Simulation summary

Cr₅Si [Cmmm, orthorhombic]; DFT (r2SCAN); cell volume: 147.2 Å³; number of formula units Z: 2; volume per atom: 12.27 Å³